Simulation summary

With HSE06 with r2SCAN's spin-orbit shift, we obtain for a vertical BiTeBr/CdI2 heterostructure of monolayers a calculated lower sheet's gap of 3.12 eV.
Calculations on Au5Al2 in C2/c with DFT (r2SCAN) yield a permittivity at 633 nm (ε1) of -17 and a permittivity at 633 nm (ε2) of 16.
With DFT (r2SCAN), we obtain for Zr6RuTe2(11-20) in P-62m (Zr termination above 2 Zr) a work function of 3.72 eV.
With DFT (r2SCAN), we obtain for KAg2CuSe2 in C2/m a formation energy of -0.50 eV per atom.
With DFT (r2SCAN), we obtain for Cd2GeSiAs4 in P1 a density of states within about 0.4 eV of the Fermi level of 0.175 states/eV per atom.
With DFT (r2SCAN), we obtain for V4GaAl in P4/mmm a reflectance (450 nm) of 54 %, a reflectance (550 nm) of 53 %, a reflectance (633 nm) of 51 % and a reflectance (650 nm) of 51 %.
With PBEsol+DMFT at 600 K with a fixed double counting, we obtain for Mn5Co6Al in Cmmm a magnetic ions' share of the states at the poorer edge of the gap by DMFT, taken as 0 if there is no gap or a wide band sets it of 0.00 % and a mean lasting moment of the Mn atoms by DMFT of 3.20 μB.
With r2SCAN+rVV10, we obtain for TlHgF6 in P-1 a distance to the next valence band of its spin of 0.20 eV.
Calculations on Ru2AuZn9 in P4/mmm with DFT (r2SCAN) yield an electrons per atom (filled shells, Ru 4d) of 8.1, a band centre from the Fermi level (filled shells, Ru 4d) of -2.07 eV, an electrons per atom (filled shells, Au 5d) of 9.8, a band centre from the Fermi level (filled shells, Au 5d) of -5.36 eV, an electrons per atom (filled shells, Zn 3d) of 10 and a band centre from the Fermi level (filled shells, Zn 3d) of -7.71 eV.
With DFT (r2SCAN), we obtain for Ca3CuAl3Ge2 in P-62m a field gradient Vzz (Ge) of -14.2 ×10²¹ V/m², a field gradient's asymmetry (Ge) of 0.00, a quadrupole coupling size (Ge) of 67.2 MHz and a highest NQR line (Ge) of 11.2 MHz.
Calculations on La12Co5Pd in C2/m with r2SCAN+rVV10 yield an energy above hull of 121 meV/atom, a cohesive energy of 4.46 eV/atom and a density of 6.28 g/cm³.
Calculations on Al2PAs in R3m with DFT (PBEsol) yield a mean electron effective mass of 0.31 electron masses.
Calculations on Ca2AgRuO6 in R3 with DFT (r2SCAN) yield a vibrational free energy (50 K) of 58 meV/atom, a vibrational free energy (100 K) of 56 meV/atom, a vibrational free energy (200 K) of 46 meV/atom, a vibrational free energy (298 K) of 27 meV/atom, a vibrational free energy (600 K) of -67 meV/atom and a vibrational free energy (1000 K) of -248 meV/atom.
With r2SCAN+U, we obtain for SrFeRuO6 in P312 a calculated band gap of 0.53 eV.
Calculations on TiV3O8(100) in Cm (O termination above V) with DFT (r2SCAN) yield a work function of 4.71 eV.
With the study of a defect (r2SCAN, against HSE06's band edges, with one trapped carrier's self-interaction removed), we obtain for Ag on Hg's site in MgHgSi2As4 in I-4 a defect's formation energy in mid-gap, under the growth that favours it of 0.30 eV and a defect's formation energy in mid-gap on its cheapest site, under the growth that favours it of 0.30 eV.
Calculations on Al3O4F in Cc with DFT (r2SCAN) yield a highest phonon frequency of 945 cm-1, a highest longitudinal phonon frequency at gamma of 945 cm-1, a mean phonon frequency of 478 cm-1, a Debye temperature of the mean phonon frequency of 916 K, a widest phonon gap of 0 cm-1 and a zero point energy of 88.8 meV/atom.
With r2SCAN+rVV10 shifted to the HSE06 gap, we obtain for C4H2ClN3O2 in Pna2_1 a refractive index at 589 nm (along a) of 2.04, a refractive index at 589 nm (along b) of 1.64 and a refractive index at 589 nm (along c) of 1.93.
With DFT (r2SCAN), we obtain for Fe3Co in Cmcm a colour CIELAB (L*) of 78, a colour CIELAB (a*) of 0.00, a colour CIELAB (b*) of 2 and a colour CIELAB (C*) of 2.
With DFT (r2SCAN), we obtain for Pb5Zr2Ti3O15 in Pmm2 a strongest Raman line of 160 cm-1, a strongest Raman line percent of area of 15, a strongest Raman line efficiency of 630 ×10⁻⁹ per cm per sr, a total Raman efficiency of 4200 ×10⁻⁹ per cm per sr and a mean electronic permittivity of 5.81.
With DFT (r2SCAN), we obtain for CdAl4P4Te in R3m (+2% uniaxial strain along [11-20], other dimensions held) an energy relative to the unstrained cell of 3.802 meV/atom and a uniaxial stress, positive in tension of 2.629 GPa.
With r2SCAN+U, we obtain for CrGeO4 in I4_1md a volume of 9.4 Å³ per atom.
Calculations on La vacancy in La2ZnPtO6 in P21/c (in the growth that favours it most) with r2SCAN with HSE06 band edges (remark: further charges may be stable) yield a formation energy with Fermi level in mid gap of 1.94 eV.
Calculations on Ce2US3 in P-3m1 with DFT (r2SCAN) yield a volume of 23.5 Å³ per atom.
Calculations on BaPb2SrO4 in Cmmm with DFT (r2SCAN) yield a formation energy of -1.97 eV per atom.
With DFT (r2SCAN), we obtain for Ca7Rh20B14 in Fmmm a reflectance (450 nm) of 41 %, a reflectance (550 nm) of 48 %, a reflectance (633 nm) of 50 % and a reflectance (650 nm) of 50 %.
Calculations on neutral V_Y in YFe2Ge2 in I4/mmm (Y-rich) with DFT (r2SCAN) yield a unrelaxed formation energy of 4.39 eV and a change of net moment of -0.7 μB.
Calculations on Sr2Pb4Sb3As in Cm with LAK (remark: doubtful: it includes the strain energy of another functional's geometry) yield a formation energy of -0.55 eV per atom.
Calculations on ZrCu in Pnma with DFT (r2SCAN) yield a plasma frequency of 2.48 eV, a rms Fermi velocity of 2.75 ×10⁵ m/s, a resistivity times mean free path of 23.5 ×10⁻¹⁶ Ω m², a lowest plasma frequency of 2.17 eV, a highest plasma frequency of 2.70 eV and a resistivity times mean free path along best axis of 19.6 ×10⁻¹⁶ Ω m².
With hybrid DFT (HSE06), we obtain for C5H3ClCuNS(001) in P2_1/c (H termination above H, C (out of CH), C (out of CN), Cl (out of CSCl), C, C, CS (out of CSCl), N (out of CN), H (out of CH), Cu and H, from the bulk band edges) a surface ionization energy of 4.95 eV.
With r2SCAN+rVV10, we obtain for Fd-3m ZrW2(111) on Fd-3m LaRu2(111) a work of separation of 4.95 J/m², a shortest distance across of 2.63 Å and a contact potential of 0.09 eV.
Calculations on a film of Cu(111) on AlF3(11−20) with r2SCAN+rVV10 with HSE06 band edges yield an electron barrier of 1.79 eV.